Calculated properties

Tc2Si in No. 139 by DFT (r2SCAN) → energy of formation -0.43 eV/atom